First-principles data

Compound, Symmetry, Theory, Result
RaMgSi, P4/nmm, DFT (r2SCAN), N_6d(EF) of Ra in states/(eV·Ra atom) 0.082; N_3p(EF) of Si in states/(eV·Si atom) 0.16
Ti4Co2Ni3, C2/m, DFT (r2SCAN), N_3d(EF) of Ti in states/(eV·Ti atom) 0.81; N_3d(EF) of Co in states/(eV·Co atom) 0.36; N_3d(EF) of Ni in states/(eV·Ni atom) 0.39
Hf4AlC2N, P63/mmc, DFT (r2SCAN), N_5d(EF) of Hf in states/(eV·Hf atom) 0.57; N_3p(EF) of Al in states/(eV·Al atom) 0.17; N_2p(EF) of C in states/(eV·C atom) 0.089; N_2p(EF) of N in states/(eV·N atom) 0.16
SnGe4Te5, Immm, r²SCAN+rVV10, N_5s(EF) of Sn in states/(eV·Sn atom) 0.001; N_5p(EF) of Sn in states/(eV·Sn atom) 0.008; N_4s(EF) of Ge in states/(eV·Ge atom) 0.00; N_4p(EF) of Ge in states/(eV·Ge atom) 0.013; N_5s(EF) of Te in states/(eV·Te atom) 0.00; N_5p(EF) of Te in states/(eV·Te atom) 0.001